Sn2PtS4Se2 (C2/m, No. 12) by rVV10 → unit-cell volume (18 atoms) 420.3 Å³
Cu15Zn4Si (P4/mmm) by DFT-r2SCAN → volume of the unit cell (20 atoms) 237.0 Å³